In3AlN4 in R3m by DFT (PBEsol) => volume of the conventional unit cell (hexagonal axes) 341.1 Å³, number of formula units Z 3
BaBiCl in I4/mmm by r2SCAN+rVV10 => volume of the conventional unit cell 394.8 Å³, number of formula units Z 4
HfTiTa2Si8 in P2 by DFT (PBEsol) => volume of the conventional unit cell 175.1 Å³, number of formula units Z 1
LuGa2AlO6 in R-3 by DFT (PBEsol) => volume of the conventional unit cell (hexagonal axes) 323.0 Å³, number of atoms in the cell 30
Sc3Zr6C8 in P-31m by DFT (r2SCAN) => volume of the conventional unit cell 237.7 Å³, number of formula units Z 1
SbVN2Cl2 in R3m by PBE+D3(BJ) => volume of the conventional unit cell (hexagonal axes) 292.1 Å³, number of atoms in the cell 18
GeC (germanium carbide) in Imm2 by r2SCAN+rVV10 => volume of the conventional unit cell 253.5 Å³, number of formula units Z 8
ThNBr in P4/nmm by PET-MAD-S 1.6 (machine-learned potential) => volume of the conventional unit cell (Z = 2) 130.9 Å³
Sr2YCoO6 in I4/mmm by r2SCAN+U => volume of the conventional unit cell (20 atoms) 258.6 Å³
NaSrBi in P-62m by r2SCAN+rVV10 => volume of the conventional unit cell (9 atoms) 296.5 Å³, volume per atom 32.94 Å³
IrSe2 (iridium diselenide) in Pnma by DFT (LDA) => volume of the conventional unit cell (Z = 8) 457.0 Å³
MnZrSe3 in P21/m by r2SCAN+rVV10 => volume of the conventional unit cell (Z = 4) 463.8 Å³, volume per atom 23.19 Å³
C5H3ClN2O2 in P1 by r2SCAN+D4 => volume of the conventional unit cell 147.2 Å³, number of atoms in the cell 13
LaNiAs in P-6m2 by DFT (r2SCAN) => volume of the conventional unit cell 185.0 Å³, number of formula units Z 3
YZnPS in R-3m by r2SCAN+D3(BJ) => volume of the conventional unit cell (hexagonal axes, Z = 6) 518.1 Å³
SeO2 in I41/amd by optB88-vdW => volume of the conventional unit cell 171.3 Å³, number of formula units Z 4